Within r²SCAN, Nb2Ca3O8 (C2/m) is found to have a softest optical mode frequency at q = 0 (negative if unstable) of 55.77 cm^-1, an average electronic part of the relative permittivity of 3.310 and a directionally averaged long-wavelength refractive index of 1.819.
Within rigid-ion Morse (force field), zinc oxide (under biaxial strain of -1.2% in the (10-10) plane) is found to have a softest optical mode frequency at q = 0 (negative if unstable) of 110.6 cm^-1.
Ti2ZrTaN4 (Pmm2) was studied in PBEsol, where its softest optical mode frequency at q = 0 (negative if unstable) equals 168.1 cm^-1, its electron-phonon coupling constant λ equals 0.451 and its electron MFP at 300 K equals 5.457 nm.
AlPt4Ti (Cmmm) (under biaxial strain of +1% in the (001) plane) was studied in EAM (force field) (remark: doubtful: it relaxed to a cell whose proportions differ from the given one's by over 8%), where its softest optical mode frequency at q = 0 (negative if unstable) equals 72.57 cm^-1.
Nb2S5 (C2/c) was studied in MACE-MPA-0 (machine-learned potential), where its softest optical mode frequency at q = 0 (negative if unstable) equals -57.72 cm^-1.
TaRb2FrTe4 (I-42m) was studied in PET-MAD-S 1.6 (machine-learned potential), where its softest optical mode frequency at q = 0 (negative if unstable) equals 27.67 cm^-1.
Pt5AlSn (P4/mmm) was studied in PBEsol, where its softest optical mode frequency at q = 0 (negative if unstable) equals 68.98 cm^-1.
VSrF6 (R-3m) was studied in SevenNet-0 (machine-learned potential), where its softest optical mode frequency at q = 0 (negative if unstable) equals 21.37 cm^-1.
ZnNiPtHf (F-43m) was studied in HSE06, where its softest optical mode frequency at q = 0 (negative if unstable) equals 101.0 cm^-1.
Zn2Ag2Y (I4/mmm) (under biaxial strain of -1.2% in the (110) plane) was studied in r²SCAN, where its softest optical mode frequency at q = 0 (negative if unstable) equals 97.86 cm^-1.
Zn3Al2S5Se (R3) (-1% biaxial strain in the (0001) plane) was studied in PBEsol, where its softest optical mode frequency at q = 0 (negative if unstable) equals 74.43 cm^-1, its average electronic part of the relative permittivity equals 5.803, its directionally averaged long-wavelength refractive index equals 2.409 and its refractive index difference ne − no equals 0.037.
Within PBEsol, SnRbSb (P3m1) is found to have a softest optical mode frequency at q = 0 (negative if unstable) of 61.67 cm^-1.
HfFe4Si3 (P4/mmm) was studied in HSE06, where its softest optical mode frequency at q = 0 (negative if unstable) equals 179.9 cm^-1.
PdRuTi4 (P4/mmm) was studied in HSE03, where its softest optical mode frequency at q = 0 (negative if unstable) equals 104.7 cm^-1.
Within HSE06, RbWF6 (R-3) (on the lattice of RbCrF6) (remark: doubtful: the cells may be in different spin or electronic states, so their differences needn't come from the stated change) is found to have a softest optical mode frequency at q = 0 (negative if unstable) of 46.80 cm^-1.
Within r²SCAN, alpha-Al4SiC4 (uniaxial strain ∥ [11-20]: +0.75%) is found to have a softest optical mode frequency at q = 0 (negative if unstable) of 84.74 cm^-1, an average electronic part of the relative permittivity of 7.148 and a directionally averaged long-wavelength refractive index of 2.674.